Computed values

| Crystal | Symmetry | System | Method | Remark | Result |
|---|---|---|---|---|---|
| triclinic C3S2Cl4 | No. 2 | - | r2SCAN+D4 | - | energy of formation -0.05 eV/atom |
| trigonal PdAgSn2 | No. 164 | - | DFT (PBEsol) | - | lowest optical phonon at the zone centre (negative if imaginary) 91.79 cm⁻¹; resistivity from phonons at 300 K (in the basal plane) 10.05 μΩ cm; resistivity from phonons at 300 K (along c) 16.49 μΩ cm; electron-phonon coupling constant λ 0.443; electrons' mean free path at 300 K 9.840 nm |
| rhombohedral Y2CF2 | No. 166 | - | vdW-DF3-opt2 | - | density 4.78 g/cm³; energy above competing phases 69 meV/atom |
| vacancy-ordered double perovskite cesium hexachlorostannate | - | - | DFT (LDA) | - | mean electron mass 0.51 m_e |
| rhombohedral ScSbSTe2 | No. 160 | 2D slab, 3-layer | PBE+D3(BJ) | - | cleavage energy 0.89 J/m2 |
| rhombohedral Li3Al2 | No. 166 | - | rev-vdW-DF2 | - | net moment 0.00 μB/atom |
| cubic CoRh3 | No. 221 | - | DFT (r2SCAN) | - | density 11.49 g/cm³; cohesive energy 5.24 eV/atom; states at Fermi level 0.98 per eV per atom |
| Lu2Ge2O7 | C2/m | - | DFT (r2SCAN) | - | energy of formation -2.81 eV/atom |
| SnGe3O8 | Immm | - | DFT (PBEsol) | - | transverse speed of sound in a polycrystal 4.171 km/s; elastic Debye temperature 639.5 K |
| Li4BaCaPt4 | P4/mmm | - | phonons alone in r2SCAN, at 300 K | - | mean free path of electrons at 300 K in r2SCAN 16.2 nm |
| tetragonal LaRhSi3 | No. 107 | neutral antisite rhodium on the silicon sublattice (5-fold site), 25-atom host supercell | DFT (r2SCAN) | - | density of states within about 0.4 eV of the Fermi level 0.322 states/eV per atom |
| cubic Sr2TiGeO6 | No. 225 | - | DFT (r2SCAN) | - | electronic permittivity by r2SCAN 4.73 |
| rhombohedral Lu2SiCl2 | No. 166 | - | r2SCAN+D4 | - | net moment 0.00 μB/atom |
| Ca2TiSiO6 | P4/mmm | +1% uniaxial strain along [110], other dimensions held | LAK | doubtful | hole mass (harmonic mean over directions) 1.152 m_e |
| rhombohedral CaMg2Ni9 | No. 166 | - | DFT (r2SCAN) | - | net moment 0.32 μB/atom |
| orthorhombic SrNb2O4 | No. 26 | - | DFT (PBE) | - | density 5.86 g/cm³; energy above competing phases 26 meV/atom; cohesive energy 6.63 eV/atom |
| orthorhombic In3P2SCl | No. 31 | - | r2SCAN+rVV10 | - | energy of formation -0.62 eV/atom |
| ScRhTe | Pnma | - | DFT (PBE) | - | energy of formation -0.84 eV/atom |
| hexagonal Hf2CAs | No. 194 | - | phonons alone in PBEsol, at 300 K | - | mean free path of electrons at 300 K 3.6 nm |
| monoclinic GeTi2O6 | No. 5 | - | DFT (PBEsol) | - | calculated band gap 3.81 eV |
| dolomite CaMgC2O6 | - | - | GW (G0W0@PBE) | - | calculated smallest direct gap 8.981 eV |
| LaIrGe | P-6m2 | - | DFT (r2SCAN) | - | volume 22.6 Å³/atom |
| monoclinic Cs3(OH)3·2H2O | No. 8 | - | r2SCAN+rVV10 | - | density 3.86 g/cm³; energy above competing phases 15 meV/atom; cohesive energy 3.55 eV/atom |
| O'3-sodium nickel oxide | - | j: 0.3, double counting: following, kelvin: 600 | PBEsol+DMFT at 600 K with J = 0.3 eV, paramagnetic | - | paramagnet's gap by DMFT 0.6 eV; paramagnet's largest lasting local moment along one axis by DMFT 0.9 μB; largest instantaneous local moment along one axis by DMFT 1.23 μB |